Computed values

Formula & Space group & Method & Remark & Magnetic moment [μB/formula unit] \\
\hline
orthorhombic Ba2Pd2Zn & Immm, orthorhombic & r²SCAN & - & 0.00 \\
orthorhombic Gd2Rh2Pb & Immm, orthorhombic & r2SCAN+rVV10 & the magnetic order is undecided & 14.2 \\
Sr2CaMoO6 & P21/c & r²SCAN & - & 0.00 \\
monoclinic Nb2O2F3 & C2/c, monoclinic & r2SCAN+rVV10 & the magnetic order is undecided & 0.00 \\